Simulation summary

monoclinic Tl₂CaOsO₆ (#12); r2SCAN; field gradient Vzz (Tl) -1.54 ×10²¹ V/m²; field gradient's asymmetry (Tl) 0.25; field gradient Vzz (Ca) 0.174 ×10²¹ V/m²; field gradient's asymmetry (Ca) 0.43; quadrupole coupling size (Ca) 0.172 MHz; highest NQR line (Ca) 0.036 MHz